Calculated properties

Rb2Ca2NpO6 (C2/m) / r2SCAN / average electron effective mass: 20.00 m0
sodium phosphate dibasic (Na2HPO4) (P21/c) / r2SCAN / formation energy relative to the convex hull: 0.0 meV/atom / cohesive energy (E_coh): 4.58 eV per atom / density ρ: 2.61 g/cm^3; vs lab value: Na2HPO4 (nahpolite, P21/m): density = 2.58 g/cm³
Y2Pt3InGa4 (P-4m2) / r2SCAN / intensity reflection coefficient at 450 nm: 44 % / intensity reflection coefficient at 550 nm: 49 % / intensity reflection coefficient at 633 nm: 53 % / intensity reflection coefficient at 650 nm: 54 %
RhPd3In4 (P4/mmm) / r2SCAN / average Bader charge of Rh: -0.70 e / average Bader charge of Pd: -0.61 e / average Bader charge of In: 0.64 e